Calculated properties

P3SSc4 (space group Cmmm, no. 65) by HISS => cell volume V (16 atoms) 293.1 Å³, volume per atom 18.32 Å³
SeTi2 (space group P63/mmc, no. 194) by LAK => volume of the unit cell (6 atoms) 108.7 Å³, volume per atom 18.11 Å³
SiSnW (space group Cmcm, no. 63) by DFT-LDA => unit cell volume (Z = 4) 193.3 Å³, volume per atom 16.11 Å³
GeNa2SnTe4 (space group Fmm2, no. 42) by PET-OMat-S (machine-learned potential) => unit cell volume (32 atoms) 1235 Å³
NaBa2LaPt2Zn2C12 (space group P-3m1) by r2SCAN+rVV10 => unit-cell volume (20 atoms) 297.8 Å³
LaMn10Sm (space group Immm, no. 71) by DFT (PBE) => cell volume 382.6 Å³, number of formula units Z 2, volume per atom 15.94 Å³
ClPSi (space group Pca21, no. 29) by r2SCAN+D4 => unit cell volume 276.5 Å³, number of atoms in the cell 12, volume per atom 23.04 Å³
C18H16S2 (space group P21/c, no. 14) by SevenNet-l3i5+D3(BJ) (machine-learned potential) => unit cell volume 712.5 Å³, number of formula units Z 2
Y2HfN3 (space group I4/mmm) by DFT-LDA => unit cell volume 155.1 Å³, number of atoms in the cell 12, volume per atom 12.93 Å³
FeSb2Ti6 (space group P-62m, no. 189) by DFT (PBE) => unit cell volume 157.9 Å³, number of atoms in the cell 9
NaSe2Si (space group P2/m, no. 10) by r2SCAN+rVV10 => unit cell volume 201.3 Å³, number of atoms in the cell 8, volume per atom 25.16 Å³
PtCu2 (space group P-3m1) by PBEsol+SOC => unit cell volume 38.43 Å³, number of atoms in the cell 3
As5In6Sb (space group P-4m2, no. 115) by GFN1-xTB (tight binding) => cell volume 350.3 Å³, number of atoms in the cell 12, volume per atom 29.19 Å³
BaCuErSe3 (space group Cmcm, no. 63) by HSE06 hybrid DFT => volume of the unit cell (24 atoms) 615.4 Å³
cubic GeTe (space group Fm-3m, no. 225) by r2SCANh => cell volume V 212.1 Å³, number of atoms in the cell 8
I6Mn2Pb (space group C2/m, no. 12) by r2SCAN+U+rVV10 => volume of the unit cell (18 atoms) 668.5 Å³, volume per atom 37.14 Å³
MoPt5 (space group P-62m) by MACE-MPA-0 (machine-learned potential) => cell volume V 93.81 Å³, number of formula units Z 1, volume per atom 15.63 Å³
CoIn6Ni11 (space group Cm, no. 8) by DFT (PBEsol) => unit cell volume 499.3 Å³, number of formula units Z 2
BiGaGeTe4 (space group R3m, no. 160) by rev-vdW-DF2 => unit-cell volume (hexagonal axes) 622.1 Å³, number of atoms in the cell 21
AgSe3 (space group Im-3m) by r2SCAN meta-GGA => unit cell volume 169.4 Å³, number of formula units Z 2, volume per atom 21.18 Å³
B4C2SSe (space group I-4, no. 82) by MACE-MPA-0 (machine-learned potential) => cell volume 156.0 Å³, number of atoms in the cell 16, volume per atom 9.753 Å³
Pd3Sc2V (space group P2/m, no. 10) by HSE06 hybrid DFT => unit cell volume (Z = 1) 102.9 Å³, volume per atom 17.15 Å³
GaKSe4Zn2 (space group I-4, no. 82) by MACE-MPA-0 (machine-learned potential) => unit cell volume 448.0 Å³, number of atoms in the cell 16, volume per atom 28.00 Å³
Be3CuGaO5 (space group R3m, no. 160) by r2SCAN meta-GGA => cell volume V (hexagonal axes) 252.3 Å³, number of formula units Z 3, volume per atom 8.410 Å³